Simulation summary

We ran r²SCAN+rVV10 on Cs2TlAsCl6 [P21/c] and found that its number of electrons in occupied 5p states per Cs atom is 6.0, its centre of gravity of the occupied Cs 5p states with respect to the top of the valence band is -8.37 eV, its number of electrons in occupied 6s states per Tl atom is 1.9, its centre of gravity of the occupied Tl 6s states with respect to the top of the valence band is -4.44 eV, its number of electrons in occupied 6p states per Tl atom is 0.9 and its number of electrons in occupied 4s states per As atom is 1.9.
When monoclinic AuS [P2$_{1}$/c, no. 14] (temperature: 600, bands: hse06, carriers: holes, doping: 19) is calculated with AMSET without the carriers' screening of phonons (r²SCAN's bands fitted to HSE06's, with spin-orbit coupling), the p-type carrier mobility at 600 K computed with AMSET is 38 cm² V⁻¹ s⁻¹, the hole drift mobility along the second-best axis at T = 600 K from AMSET is 39 cm² V⁻¹ s⁻¹, the ratio of POP to total scattering rate for holes in the pristine crystal at T = 600 K is 61 %, the inverse hole lifetime due to polar phonons in the impurity-free crystal at 600 K is 20.0 per ps, the hole drift mobility μ computed using AMSET at a carrier density of 10¹⁹ cm⁻³ and 600 K is 26 cm² V⁻¹ s⁻¹ and the AMSET electrical conductivity at 600 K for a hole concentration of 10¹⁹ cm⁻³ is 41 S/cm.
We ran r²SCAN+rVV10 on FrGdMnSe3 [Cmcm] and found that its spacing between the uppermost valence band and the next one of like spin is 0.00 eV.
When a Si-on-Ga substitution in tetragonal AgMg$_{2}$GaTe$_{4}$ [I$\bar{4}$2m, no. 121] (under the most favorable growth conditions for the defect) is calculated with r²SCAN+rVV10 with HSE06 band edges, the formation energy (E$_{F}$ = E$_{g}$/2) is 0.68 eV.
We ran SevenNet-0+D3(BJ) (machine-learned potential) on Hf2S4Br3Cl [P1] and found that its wavenumber of the lowest-lying optical phonon at the Brillouin zone centre (negative if imaginary) is 59.61 1/cm.
We ran DFT-r2SCAN on Pb4CaTe5 [R-3m] and found that its atomic volume is 34.6 Å^3/atom.
When hexagonal La$_{6}$RuGa$_{2}$ [P$\bar{6}$2m, no. 189] is calculated with DFT-r2SCAN, the imaginary part of the interband dielectric function at 3 eV is 13 and the imaginary part of the interband dielectric function at 5 eV is 5.5.
When tetragonal Bi$_{3}$Ni$_{18}$AsS$_{16}$ [I4/mmm, no. 139] is calculated with DFT-r2SCAN, the calculated SOC-corrected band gap is 0.00 eV.
We ran DFT-r2SCAN on orthorhombic Co2MnNiB2 [Fmm2, No. 42] and found that its density of states within about 0.4 eV of the Fermi energy is 0.363 states/eV per atom, its near-E$_{F}$ spin polarization is -31.05 %, its Γ-point frequency of the computational cell's topmost phonon branch is 574.3 1/cm, its maximum local spin moment is 3.186 μ_B and its alloy formation enthalpy from the Fmmm parent compounds CoNiB and CoMnB is -85.27 meV atom⁻¹.
We ran r²SCAN shifted to the HSE06 gap on orthorhombic Li$_{3}$Cu$_{2}$F$_{7}$ [Cmc2$_{1}$, no. 36] and found that its long-wavelength index of refraction is 1.50, its electronic dielectric constant is 2.25, its n at 589 nm is 1.52, its optical anisotropy Δn in the long-wavelength limit is 0.050, its birefringence value (Δn) at λ = 589 nm is 0.061 and its reciprocal dispersive power is 35.
When rhombohedral Na$_{2}$AgYI$_{6}$ [R3, no. 146] is calculated with r²SCAN+rVV10, the avg. Bader charge (Na) is 0.86 e, the avg. Bader charge (Ag) is 0.37 e, the avg. Bader charge (Y) is 1.99 e and the avg. Bader charge (I) is -0.68 e.
We ran DFT-r2SCAN on wurtsalt ZnZrN$_{2}$ [P3m1, no. 156] and found that its electron band mass is 1.40 m_e.